Computed values

Na₃Sr₅Nb₄V₄O₂₄ (space group #5) | r2SCAN | net magnetic moment μ: 0.12 μ_B/atom
Fe₃RhIr₃ (space group #176) | r2SCAN | net magnetic moment μ: 0.00 μ_B/atom